Computed values

With r2SCAN meta-GGA, we obtain for Ag$_{3}$SbS$_{4}$ [I$\bar{4}$2m] a largest longitudinal e of 0.43 C/m², a largest longitudinal d of 13.3 pC/N, a largest shear d of 28.1 pC/N, a size of hydrostatic d of 0.0 pC/N, a largest longitudinal g of 121 mV m/N and a largest thickness coupling k2 of 2.4 %.

Calculations on SnAl$_{2}$Te [I$\bar{4}$2d] with r2SCAN+rVV10 and r2SCAN yield a largest longitudinal e of 0.23 C/m², a largest longitudinal d of 3.4 pC/N, a largest shear d of 6.3 pC/N, a size of hydrostatic d of 0.0 pC/N, a largest longitudinal g of 28.7 mV m/N and a largest thickness coupling k2 of 0.5 %.

Calculations on Cr$_{4}$CoMgO$_{8}$ [F$\bar{4}$3m] with r2SCAN+U and HSE06 yield a largest longitudinal e of 0.15 C/m², a largest longitudinal d of 0.8 pC/N, a largest shear d of 1.4 pC/N, a size of hydrostatic d of 0.0 pC/N, a largest longitudinal g of 9.9 mV m/N and a largest thickness coupling k2 of 0.1 %.

Calculations on Cd$_{4}$Se$_{3}$S [Pmn2$_{1}$] with r2SCAN+rVV10 and r2SCAN yield a largest longitudinal e of 0.36 C/m², a largest longitudinal d of 8.6 pC/N, a largest shear d of 13.3 pC/N, a size of hydrostatic d of 0.4 pC/N, a largest longitudinal g of 94.4 mV m/N and a largest thickness coupling k2 of 1.7 %.

Calculations on Eu$_{7}$Cl$_{2}$F$_{12}$ [P$\bar{6}$] with r2SCAN and HSE06 yield a largest longitudinal e of 0.26 C/m², a largest longitudinal d of 4.2 pC/N, a largest shear d of 8.4 pC/N, a size of hydrostatic d of 0.0 pC/N, a largest longitudinal g of 49.1 mV m/N and a largest thickness coupling k2 of 0.7 %.

Calculations on MgCdSe2 [Cm] with r2SCAN+rVV10 and r2SCAN yield a largest longitudinal e of 0.28 C/m², a largest longitudinal d of 6.0 pC/N, a largest shear d of 10.7 pC/N, a size of hydrostatic d of 0.1 pC/N, a largest longitudinal g of 82.6 mV m/N and a largest thickness coupling k2 of 1.3 %.

Calculations on zinc-blende ZnS [F-43m] with r2SCAN meta-GGA yield a largest longitudinal e of 0.15 C/m², a largest longitudinal d of 1.5 pC/N, a largest shear d of 2.5 pC/N, a size of hydrostatic d of 0.0 pC/N, a largest longitudinal g of 19.2 mV m/N and a largest thickness coupling k2 of 0.2 %.

Calculations on PtAgPS$_{2}$ [Cmc2$_{1}$] with r2SCAN meta-GGA yield a largest longitudinal e of 0.37 C/m², a size of hydrostatic d of 0.2 pC/N, a largest thickness coupling k2 of 0.4 % and a largest clamped film e31f of 0.69 C/m².